First-principles data

LDA predicts that CsCl-type PdCa (remark: without LO-TO splitting) has a highest-frequency Γ mode without LO–TO splitting of 168 1/cm. PBEsol gives ordered Sn0.5Ge0.5O2 (space group No. 119) ((100) in-plane biaxial strain of -1.5%) a V/N of 12 Å3/atom. vdW-DF2 predicts that NiMo3 (space group No. 221) has a lowest optical-branch frequency at the BZ center (negative for an imaginary mode) of 157.7 1/cm. PBEsol gives clinoenstatite-type magnesium metagermanate (001) (slab thickness = 10.2 Å) a surface electron affinity of 3.9 eV. r2SCAN gives CrNiS2 (space group No. 160) a V/N of 16 Å3/atom. PBEsol predicts that Li2IrO3 (lithium iridate) (space group No. 12) (+2% uniaxial deformation along [001]) (remark: doubtful: the gap is so narrow that the bands may be crossed or inverted) has a calculated energy gap of 0.1 eV. r2SCAN+rVV10 predicts that SbAs (space group Fm-3m) has a spectral bandwidth of optical hyperbolicity of 0.00 eV, a C* (CIE L*C*h) of 0.00, a L* of 97, an a* of 0.00, a color coordinate b* of 0.00 and a smallest principal plasma frequency ħω_p of 6.79 eV. r2SCAN predicts that Hg3Yb (space group No. 194) has a V/N of 24 Å3/atom.